Formula; Symmetry; Functional; Remark; Result
Co4InO8; F-43m; DFT-r2SCAN; -; conventional cell volume (52 atoms) 540.3 Å³
Cu3VO4; I-42m; PET-OMat-S (machine-learned potential); -; volume of the conventional unit cell (16 atoms) 191.3 Å³
Hf3Pd4Bi4; I-42m; DFT-r2SCAN; -; unit cell volume (Z = 2) 528.7 Å³
KScS2; R-3m; DFT-r2SCAN; -; "unit cell volume (hexagonal axes) 275.6 Å³; number of formula units Z 3"
Zr3NiAs2; Pnma; DFT-r2SCAN; -; "unit-cell volume 431.3 Å³; number of atoms in the cell 24"
LiTi7V7O24(SO4); P1; r²SCAN+U; -; "unit cell volume 517.9 Å³; number of atoms in the cell 44"
Hg2TeS; P-4m2; Stillinger-Weber (force field); -; "volume of the conventional unit cell 116.3 Å³; number of formula units Z 1; volume per atom 29.09 Å³"
Tl2SnCl6; Fm-3m; PET-MAD-S 1.6 (machine-learned potential); -; "conventional cell volume 1008 Å³; number of formula units Z 4; volume per atom 28.00 Å³"
Zr4AgSi4; C2/m; DFT-r2SCAN; -; "unit cell volume 317.7 Å³; number of formula units Z 2; volume per atom 17.65 Å³"
rhombohedral Al4C3; -; DFT-r2SCAN; -; "unit cell volume (hexagonal axes) 240.7 Å³; number of formula units Z 3"
CuFe5O8; F-43m; r²SCAN+U; -; volume of the conventional unit cell (56 atoms) 599.8 Å³
Ba2ZrH8; Pnma; DFT-r2SCAN; -; "unit cell volume 601.0 Å³; number of atoms in the cell 44"
Ti3MoCu3; R3m; DFT-PBEsol; -; cell volume (hexagonal axes, 21 atoms) 299.5 Å³
ZrSiO; P4/nmm; MACE-MPA-0 (machine-learned potential); -; "cell volume V 80.08 Å³; number of formula units Z 2"
NbW; Pm-3m; rMS-RPBEl; -; conventional cell volume (2 atoms) 33.38 Å³
MoTa2VC2; Pm; PET-OMAD-S (machine-learned potential); -; "unit cell volume 75.03 Å³; number of formula units Z 1"
MoCrP2; P-6m2; DFT-r2SCAN; -; "volume of the unit cell (4 atoms) 56.36 Å³; volume per atom 14.09 Å³"
Bi5MnFe4O15; P1; r²SCAN+U; -; "volume of the conventional unit cell 627.0 Å³; number of formula units Z 2"
MgPb4S3Se2; R3m; MACE-MPA-0 (machine-learned potential); -; "unit-cell volume (hexagonal axes) 1026 Å³; number of formula units Z 3; volume per atom 34.19 Å³"
double perovskite Ba2CoWO6; -; r²SCAN+U; -; "cell volume 536.4 Å³; number of formula units Z 4"
Nb3In; P4/mmm; HISS; -; "unit cell volume 74.42 Å³; number of atoms in the cell 4; volume per atom 18.60 Å³"
KNi4F12; R-3; r²SCAN+U; -; "cell volume V (hexagonal axes) 620.2 Å³; number of atoms in the cell 51"
Ta2WMoN4; P3m1; DFT-r2SCAN; -; "cell volume V 83.09 Å³; number of formula units Z 1"
Cu5Sn; Cmmm; DFT-r2SCAN; -; conventional cell volume (Z = 2) 158.2 Å³
NbW2Os; P4_2/mmc; DFT-r2SCAN; -; volume of the conventional unit cell (Z = 2) 127.8 Å³
Zr2TiMoSi8; P2; AM05; -; "volume of the conventional unit cell 176.8 Å³; number of formula units Z 1; volume per atom 14.73 Å³"
BaLu2O4; Fd-3m; DFT-r2SCAN; -; "unit cell volume 943.0 Å³; number of formula units Z 8"
NbCo2Pt; Fm-3m; SevenNet-0 (machine-learned potential); -; cell volume V (Z = 4) 218.9 Å³
BaCo2Si; Pmmn; DFT-PBEsol; -; volume of the conventional unit cell (8 atoms) 158.0 Å³
C2H6Zn; P2_1/c; r²SCAN+rVV10; -; "cell volume 330.3 Å³; number of formula units Z 4"
C10H8Cl2I2N2Pt; C2/c; r²SCAN+rVV10; -; volume of the unit cell (100 atoms) 1370 Å³
ZrS; P4/nmm; PET-MAD-S 1.6 (machine-learned potential); doubtful: it relaxed to a cell whose proportions differ from the given one's by over 8%; "cell volume 74.62 Å³; number of atoms in the cell 4"